{"compound": "monoclinic CsUO₅SeCl(001) slab", "space_group": "P2₁/c, #14", "system": "O termination above Cs", "method": "DFT (r2SCAN)", "tensile surface stress averaged over directions [N/m]": 0.1}
{"compound": "hexagonal Lu-In compound Lu₂In(112̄0) slab", "space_group": "P6₃/mmc, #194", "system": "Lu₂In termination above Lu₂In", "method": "DFT (r2SCAN)", "tensile surface stress averaged over directions [N/m]": 1.5}
{"compound": "pyrite-type zinc disulfide(210) slab", "system": "a half-occupied layer of Zn termination above S", "method": "DFT (r2SCAN)", "tensile surface stress averaged over directions [N/m]": 0.2}
{"compound": "LaIrIn2", "space_group": "Cmcm", "system": "(010) surface, ending in La over 2 In", "method": "DFT (r2SCAN)", "tensile surface stress averaged over directions [N/m]": 1.6}
{"compound": "NaAuIn2", "space_group": "Cmcm", "system": "(001) surface, ending in half a plane of NaAu over In", "method": "DFT (r2SCAN)", "tensile surface stress averaged over directions [N/m]": 0.5}
{"compound": "monoclinic Ba₃Zn₄Si₂ (barium zinc silicide)", "space_group": "C2/m, #12", "system": "(100) face, a half-occupied layer of Ba termination above Zn and Si", "method": "DFT (r2SCAN)", "tensile surface stress averaged over directions [N/m]": 0.1}
{"compound": "monoclinic antimony sulfide (Sb₂S₃)", "space_group": "P2₁/m, #11", "system": "(011) face, 2 Sb termination above S", "method": "r2SCAN+rVV10", "tensile surface stress averaged over directions [N/m]": -0.1}
{"compound": "NaIO2F2", "space_group": "Cmcm", "system": "(111) surface, ending in half a plane of NaF2 over O", "method": "DFT (r2SCAN)", "tensile surface stress averaged over directions [N/m]": 0.0}
{"compound": "monoclinic Ca-Sc-Hf-Bi compound Ca₂ScHfBi₄(001) slab", "space_group": "P2/m, #10", "system": "a half-occupied layer of Ca termination above 2 Bi", "method": "r2SCAN+rVV10", "tensile surface stress averaged over directions [N/m]": 0.2}
{"compound": "rhombohedral tantalum diselenide (TaSe₂)", "space_group": "R3̄m, #166", "system": "(101̄10) face, a half-occupied layer of Se termination above Ta", "method": "r2SCAN+rVV10", "tensile surface stress averaged over directions [N/m]": 0.3}
{"compound": "tetragonal zirconium trialuminide(114) slab", "system": "ZrAl₃ termination above ZrAl₃", "method": "DFT (r2SCAN)", "tensile surface stress averaged over directions [N/m]": 1.8}
{"compound": "CsCl-type LaCd", "space_group": "Pm-3m", "system": "(110) surface, ending in LaCd over LaCd", "method": "DFT (r2SCAN)", "tensile surface stress averaged over directions [N/m]": 0.8}
{"compound": "Heusler SnPd₂Ho(110) slab", "system": "SnPd2Ho termination above SnPd2Ho", "method": "DFT (r2SCAN)", "tensile surface stress averaged over directions [N/m]": 2.7}
{"compound": "tetragonal TiTaC₂ (titanium tantalum carbide)", "space_group": "P4/mmm, #123", "system": "(100) face, a half-occupied layer of TaC termination above TiC", "method": "DFT (r2SCAN)", "tensile surface stress averaged over directions [N/m]": 1.0}
{"compound": "monoclinic Ga₄GeS₇(010) slab", "space_group": "Pc, #7", "system": "GaS termination above Ge", "method": "DFT (r2SCAN)", "tensile surface stress averaged over directions [N/m]": -0.3}
{"compound": "B19 WIr", "space_group": "Pmma", "system": "(100) surface, ending in WIr over WIr", "method": "DFT (r2SCAN)", "tensile surface stress averaged over directions [N/m]": 3.0}